Calculated properties

With r²SCAN, we obtain for Li3Mg2TaO6 (space group C2/m, no. 12) a cell volume of 225.4 Å³, a number of formula units Z of 2 and a volume per atom of 9.390 Å³.

Calculations on Tl2MnSnCl6 (space group R-3, no. 148) with r²SCAN (remark: not the ground state) yield a volume of the unit cell (hexagonal axes) of 855.4 Å³, a number of formula units Z of 3 and a volume per atom of 28.51 Å³.

Calculations on LaAuAl3 (space group I4mm) with PBEsol yield a cell volume V of 205.3 Å³ and a number of formula units Z of 2.

Calculations on GaAlN2 (space group P3m1, no. 156) with revPBE yield a volume of the conventional unit cell of 45.40 Å³ and a number of atoms in the cell of 4.

Calculations on CrB-type ZrPt with PBE yield a volume of the conventional unit cell (8 atoms) of 155.1 Å³.

With r²SCAN, we obtain for Cu3Te2 (space group P4mm, no. 99) a unit-cell volume (Z = 1) of 98.05 Å³.

With HSE06, we obtain for ZrHg2Sb (space group I-4m2, no. 119) a cell volume V (Z = 2) of 177.8 Å³ and a volume per atom of 22.22 Å³.

Calculations on Mo3Pd2 (space group I4/mmm) with PBEsol+SOC yield a volume of the unit cell of 148.6 Å³ and a number of atoms in the cell of 10.

With MACE-MPA-0 (machine-learned potential), we obtain for NaCu3O2 (space group R-3m, no. 166) a unit cell volume (hexagonal axes) of 266.1 Å³ and a number of formula units Z of 3.

Calculations on NiCu (space group Pm-3m, no. 221) with HSE06 yield a unit cell volume (2 atoms) of 23.07 Å³.

Calculations on Be3MnAu3Hg (space group R3, no. 146) with PBEsol yield a unit cell volume (hexagonal axes) of 335.6 Å³ and a number of atoms in the cell of 24.

With PET-OMat-S (machine-learned potential), we obtain for TiAl3 (titanium trialuminide) (space group C2/m, no. 12) a volume of the unit cell (16 atoms) of 264.9 Å³.

With MS0, we obtain for CsRb2Au3As2 (space group R-3m) a cell volume (hexagonal axes) of 759.8 Å³, a number of atoms in the cell of 24 and a volume per atom of 31.66 Å³.

With r²SCAN, we obtain for cubic SrSnO3 (space group Pm-3m) a conventional cell volume of 66.90 Å³ and a number of formula units Z of 1.

Calculations on melilite-type Nd2Be2GeO7 with r²SCAN yield a cell volume V of 282.0 Å³ and a number of formula units Z of 2.

With r²SCAN, we obtain for cubic perovskite CsCdF3 (space group Pm-3m) a conventional cell volume of 89.70 Å³ and a number of formula units Z of 1.